Simulation summary

Compound	Space group	Functional	Result
LaIr2CdBi2	P-4m2	r²SCAN+rVV10	conventional cell volume (Z = 1) 147.6 Å³; volume per atom 24.60 Å³
trigonal In<sub>2</sub>CuAgNi<sub>2</sub>	P3m1	DFT (PBEsol)	conventional cell volume (6 atoms) 88.90 Å³
rhombohedral N<sub>2</sub>OC<sub>2</sub>F<sub>33</sub>P<sub>5</sub>	R3m	r²SCAN+rVV10	conventional cell volume (hexagonal axes, 129 atoms) 1743 Å³
tetragonal InScY<sub>2</sub>N	P4/mmm	AM05	conventional cell volume (5 atoms) 101.7 Å³; volume per atom 20.33 Å³
monoclinic AlCuSSe	Cc	PET-OMAD-S+D3(BJ) (machine-learned potential)	conventional cell volume (16 atoms) 303.8 Å³
trigonal B<sub>3</sub>P<sub>2</sub>As	P3m1	rSCAN	conventional cell volume 73.81 Å³; number of atoms in the cell 6
trigonal MoNbN<sub>2</sub>	P-3m1	PET-OMAD-S (machine-learned potential)	conventional cell volume (4 atoms) 40.79 Å³
orthorhombic Sn<sub>5</sub>C<sub>3</sub>Si<sub>2</sub>	Imm2	DFT (PBEsol)	conventional cell volume 404.0 Å³; number of formula units Z 2
Ta2W3Nb2	R-3m	r2SCAN meta-GGA	conventional cell volume (hexagonal axes) 355.3 Å³; number of formula units Z 3
CaNiSi3	I4mm	r2SCAN meta-GGA	conventional cell volume 159.3 Å³; number of atoms in the cell 10; volume per atom 15.93 Å³
Ba2OF2	P-3m1	r2SCAN meta-GGA	conventional cell volume (Z = 1) 101.3 Å³
hexagonal Au<sub>5</sub>Rb	P6/mmm	r2SCAN meta-GGA	conventional cell volume 132.2 Å³; number of atoms in the cell 6
rhombohedral AgCO<sub>3</sub>	R-3c	DFT (PBEsol)	conventional cell volume (hexagonal axes, Z = 6) 336.7 Å³
orthorhombic Cu<sub>3</sub>InO<sub>2</sub>	Cmce	r2SCAN meta-GGA	conventional cell volume 380.4 Å³; number of atoms in the cell 24; volume per atom 15.85 Å³
orthorhombic Pd<sub>8</sub>TaZr	Cmmm	DFT-LDA	conventional cell volume 299.7 Å³; number of atoms in the cell 20; volume per atom 14.98 Å³
ZrWN2	R-3m	DFT (PBEsol)	conventional cell volume (hexagonal axes, 12 atoms) 129.4 Å³
trigonal Sb<sub>4</sub>TeSe<sub>3</sub>Br<sub>4</sub>	P3m1	r²SCAN+D3(BJ)	conventional cell volume (12 atoms) 371.3 Å³; volume per atom 30.94 Å³
tetragonal Ti<sub>2</sub>Na<sub>2</sub>Sb<sub>2</sub>O	I4/mmm	vdW-DF3-opt2	conventional cell volume (Z = 2) 281.0 Å³
cubic Cs<sub>2</sub>S	Fm-3m	DFT (PBEsol)	conventional cell volume (Z = 4) 515.8 Å³; volume per atom 42.98 Å³
orthorhombic SnIn<sub>3</sub>AgAu	Pmm2	r2SCAN meta-GGA	conventional cell volume (Z = 1) 145.3 Å³
tetragonal Ag<sub>2</sub>Pt<sub>5</sub>Zr	I4/mmm	SevenNet-l3i5 (machine-learned potential)	conventional cell volume 268.6 Å³; number of atoms in the cell 16; volume per atom 16.79 Å³
Ga	Cmce	r2SCAN meta-GGA	conventional cell volume (8 atoms) 153.5 Å³; volume per atom 19.19 Å³
tetragonal Cu<sub>2</sub>Mo<sub>2</sub>Ti<sub>3</sub>Zr<sub>5</sub>	P4/mmm	r2SCAN meta-GGA	conventional cell volume (12 atoms) 218.8 Å³
orthorhombic Ga<sub>2</sub>MoB	Cmcm	r2SCAN meta-GGA	conventional cell volume 1179 Å³; number of atoms in the cell 80
monoclinic Cr<sub>7</sub>Cs<sub>2</sub>As<sub>6</sub>	C2/m	DFT (PBE)	conventional cell volume 650.1 Å³; number of formula units Z 2
cubic CuNi	Pm-3m	DFT-LDA	conventional cell volume (Z = 1) 20.98 Å³
hexagonal WSe<sub>2</sub>	P6<sub>3</sub>/mmc	HSE06+D3	conventional cell volume 113.6 Å³; number of formula units Z 2; volume per atom 18.93 Å³
rhombohedral NiFeF<sub>6</sub>	R-3	r2SCAN meta-GGA	conventional cell volume (hexagonal axes) 278.4 Å³; number of formula units Z 3; volume per atom 11.60 Å³
orthorhombic AlRuW<sub>2</sub>	Cmmm	HSE06 hybrid DFT	conventional cell volume 118.5 Å³; number of atoms in the cell 8
tetragonal NiZr<sub>2</sub>Y	P4mm	DFT (PBEsol)	conventional cell volume 83.38 Å³; number of atoms in the cell 4
Pt2Au3	I4/mmm	HSE06 hybrid DFT	conventional cell volume 164.9 Å³; number of formula units Z 2
Zr3GeO8	I-42m	rigid-ion Morse (force field)	conventional cell volume 265.9 Å³; number of atoms in the cell 24; volume per atom 11.08 Å³